{"formula": "K2Mn(SO4)2·2H2O", "sg": "P-1", "xc": "r2SCAN+U", "dE_g/dP [meV/GPa]": 22.9, "calculated derivative of the band gap with respect to ln V [eV]": -0.81, "calculated a_V (lowest direct gap) [eV]": -2.34, "relative change in magnetic moment per unit volumetric strain, (dM/M)/(dV/V)": 0.01, "K [GPa]": 35.2}
{"formula": "monoclinic C6H6BrN5", "sg": "P21, no. 4", "xc": "r2SCAN+rVV10", "dE_g/dP [meV/GPa]": 30.6, "calculated derivative of the band gap with respect to ln V [eV]": -0.48, "calculated a_V (lowest direct gap) [eV]": -0.44, "K [GPa]": 15.5}
{"formula": "triclinic Gd2NBr3", "sg": "P-1, no. 2", "xc": "r2SCAN+rVV10", "dE_g/dP [meV/GPa]": -19.2, "calculated derivative of the band gap with respect to ln V [eV]": 0.67, "calculated a_V (lowest direct gap) [eV]": 0.52, "relative change in magnetic moment per unit volumetric strain, (dM/M)/(dV/V)": 0.01, "K [GPa]": 34.7}
{"formula": "orthorhombic Ba2MnGaS5 (barium manganese gallium sulfide)", "sg": "Cmc21, no. 36", "xc": "r2SCAN+rVV10", "dE_g/dP [meV/GPa]": -25.1, "calculated derivative of the band gap with respect to ln V [eV]": 1.14, "calculated a_V (lowest direct gap) [eV]": 1.14, "relative change in magnetic moment per unit volumetric strain, (dM/M)/(dV/V)": 0.13, "K [GPa]": 45.2}
{"formula": "orthorhombic BaZnF4 (barium zinc fluoride)", "sg": "Pnma, no. 62", "xc": "r2SCAN", "dE_g/dP [meV/GPa]": 25.7, "calculated derivative of the band gap with respect to ln V [eV]": -1.41, "calculated a_V (lowest direct gap) [eV]": -1.11, "K [GPa]": 54.8}
{"formula": "monoclinic Rb6Te2O9", "sg": "C2/c, no. 15", "xc": "r2SCAN", "dE_g/dP [meV/GPa]": 27.1, "calculated derivative of the band gap with respect to ln V [eV]": -0.82, "calculated a_V (lowest direct gap) [eV]": -0.82, "K [GPa]": 30.3}
{"formula": "rhombohedral ZnTiF6·6H2O", "sg": "R-3, no. 148", "xc": "r2SCAN+rVV10", "dE_g/dP [meV/GPa]": -4.2, "calculated derivative of the band gap with respect to ln V [eV]": 0.04, "calculated a_V (lowest direct gap) [eV]": 0.06, "K [GPa]": 8.4}
{"formula": "C2H7N4NaO2", "sg": "Pnma", "xc": "r2SCAN+rVV10", "dE_g/dP [meV/GPa]": -52.0, "calculated derivative of the band gap with respect to ln V [eV]": 1.40, "calculated a_V (lowest direct gap) [eV]": 1.38, "K [GPa]": 26.9}
{"formula": "double perovskite Ba2TmRuO6", "xc": "r2SCAN", "remark": "4f levels left out; 4f moments left out", "dE_g/dP [meV/GPa]": -9.2, "calculated derivative of the band gap with respect to ln V [eV]": 1.43, "calculated a_V (lowest direct gap) [eV]": 1.23, "relative change in magnetic moment per unit volumetric strain, (dM/M)/(dV/V)": 0.16, "K [GPa]": 155}
{"formula": "rhombohedral TlAsF6 (thallium(I) hexafluoroarsenate)", "sg": "R-3, no. 148", "xc": "r2SCAN", "dE_g/dP [meV/GPa]": -187, "calculated derivative of the band gap with respect to ln V [eV]": 3.79, "calculated a_V (lowest direct gap) [eV]": 3.67, "K [GPa]": 20.2}
{"formula": "MgTi11O20", "sg": "Cm", "xc": "r2SCAN+U", "dE_g/dP [meV/GPa]": -19.0, "calculated derivative of the band gap with respect to ln V [eV]": 3.31, "relative change in magnetic moment per unit volumetric strain, (dM/M)/(dV/V)": 0.12, "K [GPa]": 174}
{"formula": "tetragonal B2CS", "sg": "I-42d, no. 122", "xc": "r2SCAN", "dE_g/dP [meV/GPa]": -3.6, "calculated derivative of the band gap with respect to ln V [eV]": 0.80, "calculated a_V (lowest direct gap) [eV]": 0.84, "K [GPa]": 220}
{"formula": "wurtzite MgTe", "sg": "P63mc", "xc": "r2SCAN+rVV10", "dE_g/dP [meV/GPa]": 128, "calculated derivative of the band gap with respect to ln V [eV]": -4.94, "calculated a_V (lowest direct gap) [eV]": -4.94, "K [GPa]": 38.5}
{"formula": "triclinic CrZrO4 (chromium zirconium oxide)", "sg": "P1, no. 1", "xc": "r2SCAN+U", "dE_g/dP [meV/GPa]": -0.8, "calculated derivative of the band gap with respect to ln V [eV]": 0.17, "calculated a_V (lowest direct gap) [eV]": 0.21, "relative change in magnetic moment per unit volumetric strain, (dM/M)/(dV/V)": 0.46, "K [GPa]": 206}
{"formula": "orthorhombic Nb2O2(SO4)3", "sg": "Pna21, no. 33", "xc": "r2SCAN", "dE_g/dP [meV/GPa]": 41.6, "calculated derivative of the band gap with respect to ln V [eV]": -1.50, "calculated a_V (lowest direct gap) [eV]": -1.57, "K [GPa]": 36.0}
{"formula": "tetragonal Li2TeO4 (lithium tellurate)", "sg": "P4122, no. 91", "xc": "r2SCAN", "dE_g/dP [meV/GPa]": 42.1, "calculated derivative of the band gap with respect to ln V [eV]": -3.16, "calculated a_V (lowest direct gap) [eV]": -3.08, "K [GPa]": 75.0}